{"formula": "Ba4PdO6", "sg": "#167", "xc": "r2SCAN + spin-orbit coupling", "electrical conductivity per relaxation time σ/τ of the undoped material at 900 K [×10¹⁸ per Ω m s]": 0.00036}
{"formula": "defect chalcopyrite ZnGa2Se4", "sg": "#82", "xc": "DFT (r2SCAN)", "Zn-projected ⟨ω_ph⟩ [cm-1]": 143, "Ga-projected ⟨ω_ph⟩ [cm-1]": 178, "Se-projected ⟨ω_ph⟩ [cm-1]": 155}
{"formula": "Cs2KCrBr6", "sg": "#225", "case": "(110)-oriented surface, 11.8 Å film", "xc": "DFT-PBEsol", "E_surf [J/m²]": 0.17}
{"formula": "Cs2ScRuO6", "sg": "#225", "xc": "LDA (VWN)", "density of electronic states g(E) within roughly 0.2 eV on either side of the Fermi level [states/eV per atom]": 0.446}
{"formula": "Hf5TaC6", "sg": "C2/m", "case": "(010) surface, 9.7 Å film", "xc": "DFT (r2SCAN)", "remark": "doubtful", "density of electronic states g(E) within roughly 0.2 eV on either side of the Fermi level [states/eV per atom]": 0.277}
{"formula": "ordered Sr0.5Ca0.5AuBi", "sg": "#156", "case": "1 + 1 superlattice", "xc": "WC", "density of electronic states g(E) within roughly 0.4 eV on either side of the Fermi level [states/eV per atom]": 0.144}
{"formula": "Sc2Cu3Ga", "sg": "#166", "xc": "DFT (r2SCAN)", "ħω_p [eV]": 4.49, "root-mean-square Fermi velocity [×10⁵ m/s]": 4.57, "ρ·λ [×10⁻¹⁶ Ω m²]": 11.5, "ω_p,min [eV]": 4.31, "largest principal plasma frequency [eV]": 4.83, "best-axis ρλ [×10⁻¹⁶ Ω m²]": 10.5}
{"formula": "InGaB3P5", "sg": "#8", "xc": "MACE-MPA-0 (machine-learned potential)", "formation energy per atom [eV per atom]": -0.08}
{"formula": "Sr2Pd5In4", "sg": "#69", "xc": "DFT (r2SCAN)", "first-neighbor distance r(Pd–In) [angstrom]": 2.66, "first-neighbor distance r(Sr–In) [angstrom]": 3.42}
{"formula": "Sm2Co(SO4)2(TeO3)2", "sg": "#2", "xc": "r2SCAN+U", "elastic tensor component C45 [GPa]": 3.6, "elastic tensor component C46 [GPa]": -4.6, "elastic tensor component C56 [GPa]": 9.3}
{"formula": "AgHgSI", "sg": "#19", "xc": "hybrid DFT (HSE06)", "calculated VBM–CBM gap [eV]": 2.55}
{"formula": "LiPF6·3H2O", "sg": "#186", "xc": "hybrid DFT (HSE06)", "calculated VBM–CBM gap [eV]": 7.98}
{"formula": "BaCa6Mg", "sg": "#166", "xc": "DFT (r2SCAN)", "absorption cross section per unit volume of a small sphere in water from 400 to 700 nm [μm²/μm³]": 68, "absorption cross section per unit volume of a small sphere in water from 700 to 1350 nm [μm²/μm³]": 5.6}
{"formula": "Ag2MgSiS4", "sg": "I-4", "case": "(110) surface, ending in half a plane of AgMg over S", "xc": "DFT (r2SCAN)", "E_surf [J/m²]": 0.62}
{"formula": "CaV4O10", "sg": "#25", "xc": "r2SCAN+U", "atomic volume [Å^3/atom]": 13.0}
{"formula": "Zr2Ni2Ga", "sg": "Immm", "xc": "DFT (r2SCAN)", "orbital-resolved DOS at E_F for Zr 4d (eV⁻¹ per Zr atom)": 0.91, "orbital-resolved DOS at E_F for Ni 3d (eV⁻¹ per Ni atom)": 0.47, "orbital-resolved DOS at E_F for Ga 4s (eV⁻¹ per Ga atom)": 0.018, "orbital-resolved DOS at E_F for Ga 4p (eV⁻¹ per Ga atom)": 0.49}